| compound | space group | theory | result |
|---|---|---|---|
| La2AgIn3 | P3m1 | r²SCAN+SOC | DOS within ~0.2 eV of EF 0.161 states/eV per atom |
| Nb2Mo2CN3 | Pm | GGA-PBEsol | DOS within ~0.2 eV of EF 0.254 states/eV per atom; G_Hill 234.5 GPa; VRH Young's modulus 576.4 GPa; VRH Poisson's ratio 0.229; vL (polycrystal) 8.780 km s⁻¹; transverse sound velocity vt of the polycrystalline aggregate 5.204 km s⁻¹ |
| Ni3In2Ge | P6/mmm | DFT-LDA | DOS within ~0.2 eV of EF 0.544 states/eV per atom |
| LiSc4Ir2 | R-3m | GGA-PBEsol | DOS within ~0.2 eV of EF 0.880 states/eV per atom; G_Hill 29.57 GPa; VRH Young's modulus 81.20 GPa; second-order elastic constant C11 142.1 GPa; second-order elastic constant C12 85.88 GPa; second-order elastic constant C13 91.05 GPa |